Computed values

orthorhombic Ta2VRu3Si3 (Amm2) by optB88-vdW => total spin moment per formula unit 0.38 μB